DFT results

YI2F in Immm by r2SCAN+rVV10 shifted to the HSE06 gap → onset of direct absorption at 1 per μm 3.92 eV, theoretical onset above band gap 0.58 eV, onset of direct absorption at 10 per μm 4.13 eV, direct absorption at 589 nm 0.00 per μm, efficiency of an ideal solar cell 0.5 μm thick by direct absorption 0.1 %
tetragonal Zn3I2Cl4 in P-4m2 by r2SCAN+rVV10 → energy above hull 36 meV/atom, cohesive energy 2.60 eV/atom, density 3.98 g/cm³, formation energy with spin-orbit coupling -1.132 eV/atom
trigonal CdBiCsI6 in P312 by r2SCAN+rVV10 → field gradient Vzz (Cs) -4.03 ×10²¹ V/m², field gradient's asymmetry (Cs) 0.00, quadrupole coupling size (Cs) 0.334 MHz, highest NQR line (Cs) 0.072 MHz, field gradient Vzz (Bi) -0.85 ×10²¹ V/m², field gradient's asymmetry (Bi) 0.00
rhombohedral Sb2TeSe2(0001)/tetragonal SrO2(001) interface by r2SCAN+rVV10 with HSE06 band edges → valence offset (film less substrate) 1.09 eV, conduction offset (film less substrate) -3.11 eV
Yb6O6SeS2 in P-31m by r2SCAN50 (remark: 4f levels left out) → theoretical band gap 6.24 eV
monoclinic FePS in P21/c, chlorine replacing sulfur, under the most favorable growth conditions for the defect by r2SCAN with HSE06 band edges → formation energy with Fermi level at valence band top (charge +1) 1.22 eV, formation energy with Fermi level at valence band top (charge 0) 1.96 eV, formation energy with Fermi level at valence band top (charge -1) 3.30 eV
Co3TiS5 in Cm by r2SCAN+rVV10 → energy of formation -0.74 eV per atom
tetragonal Au3K5Rb2O2 in I4/mmm by r²SCAN → electron mass (in the ab plane) 0.38 m_e, electron mass (along c) 13 m_e
monoclinic Cs2Hg3I8·H2O in Cm by r2SCAN+rVV10 and r2SCAN → elastic constant (C44) 4.4 GPa, elastic constant (C55) 5.1 GPa, elastic constant (C66) 7.3 GPa, elastic constant (C15) 1.3 GPa, elastic constant (C25) -2.4 GPa, elastic constant (C35) 0.9 GPa
monoclinic BaWP2O8 in C2/m by r2SCAN+U → mean electron mass 14.00 electron masses
monoclinic Sr6Te5 in C2/m by r2SCAN+rVV10 → electrons outside the atoms per formula unit 0.84
NaBrO2·3H2O in P-1, holes by HSE06 + spin-orbit coupling (remark: The holes are so heavy that they may hop rather than move in bands, which the calculation assumes) → Seebeck coefficient at 600 K (doping 1e+18 per cm³) 739 μV/K, Seebeck coefficient at 600 K (doping 1e+19 per cm³) 540 μV/K, Seebeck coefficient at 600 K (doping 1e+20 per cm³) 342 μV/K, Seebeck coefficient at 600 K (doping 1e+21 per cm³) 143 μV/K
Sr3Al2Ge3 in Cmcm by r²SCAN → energy of formation -0.57 eV per atom
CsTe3Se in P-1 by r2SCAN+rVV10 → electrons per atom (filled shells, Cs 5p) 6.0, band centre from the valence band top (filled shells, Cs 5p) -8.46 eV, electrons per atom (filled shells, Te 5s) 1.9, band centre from the valence band top (filled shells, Te 5s) -10.88 eV, electrons per atom (filled shells, Te 5p) 4.1, band centre from the valence band top (filled shells, Te 5p) -2.51 eV
orthorhombic Al2GaInCu4S8 in Amm2, +2% [100] uniaxial strain by r²SCAN → mean electron mass 0.22 electron masses
monoclinic PtOs2La6Br3 in C2/m by r2SCAN+rVV10 → absorption of a small sphere in water (400 to 700 nm) 11 μm²/μm³, absorption of a small sphere in water (700 to 1350 nm) 8.4 μm²/μm³